Computed values

DFT (r2SCAN) predicts that tetragonal Al₆Co₅Mn [P4/mmm] has a mean surface energy of the equilibrium shape of 2.157 J/m², a share of the equilibrium shape on its main form of face of 34 %, a flatness of the equilibrium shape of 1.19, an elongation of the equilibrium shape of 1, a sphericity of the equilibrium shape of 0.92 and a formation energy of a 5 nm particle of -0.288 eV per atom.